Simulation summary

With DFT-PBEsol, we obtain for Li3As (Fm-3m) a volume of the conventional unit cell (16 atoms) of 228.8 Å³.
With DFT-r2SCAN, we obtain for Cu3Ti-type Cu3Sn a unit-cell volume of 112.2 Å³ and a number of formula units Z of 2.
Calculations on Ni3Cu3Sn2 (Pm) with revPBE yield a volume of the conventional unit cell (Z = 1) of 111.8 Å³ and a volume per atom of 13.97 Å³.
Calculations on K2Rb3AuO2Te (Pmm2) with DFT-r2SCAN yield a cell volume (9 atoms) of 290.9 Å³.
With DFT-r2SCAN, we obtain for orthorhombic TaSiN3 (Pca21) a unit-cell volume of 209.4 Å³, a number of formula units Z of 4 and a volume per atom of 10.47 Å³.
Calculations on ScPt3Ga2 (P63/mmc) with DFT-r2SCAN yield a unit cell volume (Z = 2) of 192.1 Å³.
With PET-OMAD-S (machine-learned potential), we obtain for rhombohedral Rb2BrI (R-3m) a volume of the unit cell (hexagonal axes) of 529.1 Å³ and a number of formula units Z of 3.
Calculations on trigonal Ta6CN2 (P312) with PET-OMAD-S (machine-learned potential) yield a unit cell volume (Z = 1) of 119.2 Å³.
With DFT-r2SCAN, we obtain for trigonal HfV3Al2C2 (P3m1) a unit cell volume of 103.7 Å³ and a number of formula units Z of 1.
With PET-OMATPES (a learned potential that was trained on r2SCAN), at its own relaxed structure and not DFT's, we obtain for beta-Ti3Au a unit cell volume (Z = 2) of 131.5 Å³.
Calculations on NaUO(PO4) (C2/c) with r2SCAN+U yield a volume of the unit cell of 471.4 Å³, a number of atoms in the cell of 32 and a volume per atom of 14.73 Å³.
Calculations on monoclinic HfZrTi2N4 (Cm) with PET-MAD-S 1.6 (machine-learned potential) yield a cell volume V of 173.0 Å³ and a number of formula units Z of 2.
Calculations on monoclinic Zn3Be2S5 (P21) with DFT-HSE06 yield a unit cell volume of 349.4 Å³ and a number of formula units Z of 2.
With DFT-PBEsol, we obtain for PbSnSSe (R3m) a unit cell volume (hexagonal axes) of 623.6 Å³ and a number of formula units Z of 6.
Calculations on hexagonal EuHg2 (P6/mmm) with DFT-r2SCAN yield a cell volume of 80.01 Å³ and a number of formula units Z of 1.
Calculations on hexagonal LaZn2 (P6/mmm) with HISS yield a cell volume (Z = 1) of 70.11 Å³.
With rev-vdW-DF2, we obtain for tetragonal CdGeO2 (P4/nmm) a unit cell volume of 118.7 Å³ and a number of atoms in the cell of 8.
Calculations on rhombohedral HfNb3O6 (R-3) with MACE-MPA-0 (machine-learned potential) yield a unit cell volume (hexagonal axes) of 861.9 Å³ and a number of atoms in the cell of 60.
Calculations on WSi (P-6m2) with DFT (LDA) yield a conventional cell volume (2 atoms) of 28.75 Å³ and a volume per atom of 14.38 Å³.
With Stillinger-Weber (force field), we obtain for orthorhombic Hg2SSe (Pmm2) a unit-cell volume of 319.0 Å³ and a number of formula units Z of 3.
Calculations on Cs3Sb2Br9 (P-3m1) with DFT-HSE06 yield a unit cell volume (14 atoms) of 561.5 Å³.
Calculations on Ti3Mo2Zr3C8 (P3m1) with PET-OMAD-S (machine-learned potential) yield a volume of the conventional unit cell of 222.1 Å³ and a number of formula units Z of 1.
With PET-MAD-S 1.6 (machine-learned potential), we obtain for tetragonal SrCuZnGe2 (I-4m2) a unit cell volume (10 atoms) of 191.2 Å³ and a volume per atom of 19.12 Å³.
Calculations on tetragonal Li2YScC2 (P-4m2) with DFT-r2SCAN yield a cell volume (6 atoms) of 82.98 Å³.
With SOGGA11, we obtain for Mg3Sc4Cu (P4/mmm) a volume of the unit cell of 186.5 Å³ and a number of atoms in the cell of 8.
Calculations on cubic Ra2CoPoO6 (Fm-3m) with r2SCAN+U yield a cell volume of 596.8 Å³ and a number of atoms in the cell of 40.
Calculations on orthorhombic AgPdF3 (Imma) with DFT-r2SCAN yield a cell volume of 280.4 Å³ and a number of atoms in the cell of 20.
Calculations on rhombohedral Ga2NAs (R3m) with DFT-PBE yield a volume of the unit cell (hexagonal axes, Z = 3) of 216.8 Å³.
With DFT-PBE, we obtain for orthorhombic BaMgAu (Pnma) a volume of the unit cell (12 atoms) of 359.0 Å³.
With vdW-DF3-opt2, we obtain for ZnCd2HgS3Se (Pm) a unit cell volume of 199.0 Å³ and a number of atoms in the cell of 8.
With MACE-MPA-0 (machine-learned potential), we obtain for rock-salt scandium monophosphide a cell volume V (8 atoms) of 149.9 Å³.
With vdW-DF2, we obtain for monoclinic ZrS3 (zirconium trisulphide) (P21/m) a cell volume of 184.3 Å³ and a number of atoms in the cell of 8.